Computed values

Task: estimate the r²SCAN result for D022 TaAl3 (I4/mmm) (at 300 K).
Answer: median free path (heat carriers) 41 nm, median speed (heat carriers) 3.6 km/s and median lifetime (heat carriers) 14 ps

Task: estimate the r2SCAN+U result for Mn(CO3)2 (manganese(IV) carbonate) (P21/c) (at 300 kelvin).
Answer: median free path (heat carriers) 33 nm, median speed (heat carriers) 3.7 km/s and median lifetime (heat carriers) 8.3 ps

Task: estimate the r²SCAN result for CrB-type scandium monosilicide (at 300 kelvin).
Answer: median free path (heat carriers) 53 nm, median speed (heat carriers) 4.1 km/s and median lifetime (heat carriers) 12 ps

Task: estimate the r2SCAN+rVV10 result for BiInS3 (P21/m) (at 300 kelvin).
Answer: median free path (heat carriers) 25 nm, median speed (heat carriers) 1.7 km/s and median lifetime (heat carriers) 14 ps

Task: estimate the r2SCAN+rVV10 result for GeP (germanium phosphide) (R3m) (at 300 kelvin).
Answer: median free path (heat carriers) 180 nm, median speed (heat carriers) 3.1 km/s and median lifetime (heat carriers) 52 ps

Task: estimate the r²SCAN result for BaSr2Ca2F10 (I4/mmm) (at 300 kelvin).
Answer: median free path (heat carriers) 11 nm, median speed (heat carriers) 2.5 km/s and median lifetime (heat carriers) 4.8 ps

Task: estimate the r²SCAN result for MgZnGeO4 (P4122) (at 300 kelvin).
Answer: median free path (heat carriers) 140 nm, median speed (heat carriers) 4.2 km/s and median lifetime (heat carriers) 27 ps

Q: What does r2SCAN+U give for BaMnB2O5 (P21/c) (at 300 K)?
A: The median free path (heat carriers) is 30 nm, the median speed (heat carriers) is 2.6 km/s and the median lifetime (heat carriers) is 9.4 ps.

Q: What does r2SCAN+rVV10 give for In2GeSe (I-42d) (at 600 kelvin)?
A: The median free path (heat carriers) is 50 nm, the median speed (heat carriers) is 2.0 km/s and the median lifetime (heat carriers) is 28 ps.

Q: What does r²SCAN give for Ti6O (P-31m) (at 300 kelvin)?
A: The median free path (heat carriers) is 22 nm, the median speed (heat carriers) is 2.9 km/s and the median lifetime (heat carriers) is 8.5 ps.

Q: What does r2SCAN+rVV10 give for PdSiS3 (C2/m) (at 600 kelvin)?
A: The median free path (heat carriers) is 27 nm, the median speed (heat carriers) is 3.0 km/s and the median lifetime (heat carriers) is 8.0 ps.

Task: estimate the r²SCAN result for ReAlGe (I4mm) (at 600 kelvin).
Answer: median free path (heat carriers) 26 nm, median speed (heat carriers) 3.0 km/s and median lifetime (heat carriers) 8.6 ps